Calculated properties

WSe2:Nb ([Nb] = 10^20.7 cm⁻³, growth temperature 600 °C, anion share 0.7) / VASP (PBEsol with hybrid band edges) / log10 of the holes per cm³ 20.70 / acceptor level 0.139 eV / supersaturation 0.170 eV
ZnTe:Li ([Li] = 10^19.5 cm⁻³, growth temperature 1000 °C, anion share 0.31) / VASP (PBEsol) / log10 of the holes per cm³ 19.40 / acceptor level 0.0447 eV / log10 of the solubility per cm³ 21.09 / supersaturation -0.336 eV
beryllium-doped GaP with a dopant concentration of 10^18.1 cm⁻³, annealed at 350 °C after growth at 900 °C, an anion share of 0.8 and a hydrogen partial pressure of 10^−3.5 bar / VASP (PBEsol) / log10 of the holes per cm³ 18.00 / log10 of the compensating charge per cm³ 14.74 / supersaturation -0.752 eV
SnSe:Na ([Na] = 10^19.1 cm⁻³, growth temperature 700 °C, anion share 1) / our DFT code (r2SCAN) / log10 of the holes per cm³ 20.40 / acceptor level 0.00104 eV / supersaturation -0.409 eV
10^18 cm⁻³ K-doped CuGaSe2 from growth at 450 °C, Cu share 0.5 and anion share 0.8 / our DFT code (r2SCAN) / log10 of the holes per cm³ 20.80 / log10 of the compensating charge per cm³ 16.9
MoTe2:Nb ([Nb] = 10^18.5 cm⁻³, growth temperature 650 °C, anion share 0.3) / VASP (PBEsol with hybrid band edges) / log10 of the holes per cm³ 18.11 / acceptor level 0.110 eV / supersaturation -0.779 eV
SnS, doped with 10^19.3 cm⁻³ Na, grown at 420 °C with anion share 1 / our DFT code (r2SCAN) / log10 of the holes per cm³ 19.88 / acceptor level 0.00141 eV / log10 of the compensating charge per cm³ 12.37 / supersaturation -0.260 eV
GaAs:Be ([Be] = 10^19.9 cm⁻³, growth temperature 1000 °C, anion share 0.65) / VASP (PBEsol with hybrid band edges) / log10 of the holes per cm³ 19.89 / log10 of the compensating charge per cm³ 17.97 / supersaturation -0.298 eV
Si with 10% Ge, doped with 10^20 cm⁻³ Ga and 10^16 cm⁻³ Sb, grown at 900 °C with 10^−1 bar of hydrogen, annealed at 300 °C / our DFT code (r2SCAN) / log10 of the holes per cm³ 20.00 / log10 of the solubility per cm³ 20.24 / supersaturation -0.115 eV
CuI:Zn ([Zn] = 10^15 cm⁻³, growth temperature 300 °C, anion share 1) / VASP (PBEsol with hybrid band edges) / log10 of the holes per cm³ 19.34 / log10 of the compensating charge per cm³ 17.39
AlP, doped with 10^16.4 cm⁻³ Be, grown at 725 °C with anion share 0 and 10^−1.5 bar of hydrogen, annealed at 375 °C / VASP (PBEsol with hybrid band edges) / log10 of the holes per cm³ 15.29 / log10 of the compensating charge per cm³ 16.16 / supersaturation -0.118 eV
hexagonal 4H-SiC with Ga at a doping level of 10^18 cm⁻³ (growth conditions: 1900 °C, anion share 0.8) / VASP (PBEsol with hybrid band edges) / log10 of the holes per cm³ 15.01 / log10 of the compensating charge per cm³ 14.32 / supersaturation -0.559 eV
Si:Ga (N_Ga = 10^19.5 cm⁻³, T_growth = 1100 °C) / our DFT code (r2SCAN) / log10 of the holes per cm³ 19.50 / supersaturation -0.399 eV
MoSe2, doped with 10^20.3 cm⁻³ Nb, grown at 700 °C with anion share 0.65 / our DFT code (r2SCAN) / log10 of the holes per cm³ 20.30 / acceptor level 0.0840 eV / supersaturation -0.170 eV
Ge_(1−x)Si_x (x = 50%) doped with 10^18.7 cm⁻³ B and grown at 900 °C / VASP (PBEsol with hybrid band edges) / log10 of the holes per cm³ 18.70 / acceptor level 0.0172 eV / supersaturation -0.216 eV
GaAs–AlAs alloy (30% AlAs) doped with Mg to 10^18 cm⁻³ and grown at 800 °C at anion share 0.5 / HSE (33% exact exchange) defect energies in mass action / log10 of the holes per cm³ 17.88 / log10 of the compensating charge per cm³ 13.58 / supersaturation -0.218 eV